Compound	Space group	Functional	Cell volume per atom [Å³ per atom]
BaMgSb	I4/mmm	DFT (PBEsol)	31.6
ordered Zr₂Si₀.₇₅Ge₀.₂₅	P422	PET-OMat-S (machine-learned potential)	19.6